rhombohedral ordered CdSe0.25S0.75 in No. 160, S-on-Cd antisite defect, site at 0 0 0.5, multiplicity 3, Wyckoff letter a
functional: r2SCAN+rVV10 with HSE06 band edges
remark: further charges may be stable
emission width at 300 K (electron capture at charge +1): 0.40 eV

hexagonal LiMg4Os2H13 (lithium magnesium osmium hydride) in No. 194, vacant H site, Wyckoff site 2b, x = 0, y = 0, z = 0.25
functional: r2SCAN with HSE06 band edges
remark: further charges may be stable
emission width at 300 K (hole capture at charge 0): 0.66 eV

MgHf2O5 in Cmcm, Mg vacancy
functional: r2SCAN with HSE06 band edges
emission width at 300 K (electron capture at charge -1): 0.79 eV

monoclinic CaV2O6 (calcium metavanadate) in No. 12, H interstitial defect
functional: r2SCAN with HSE06 band edges
emission width at 300 K (hole capture at charge 0): 0.71 eV